Simulation summary

At the r2SCAN+U level, MgNiP₂O₇ [P-1] (T = 600 K) shows a κL,a of 2.7 W/m·K, a κph ∥ b of 3.3 W/m·K and a κph ∥ c of 3.2 W/m·K.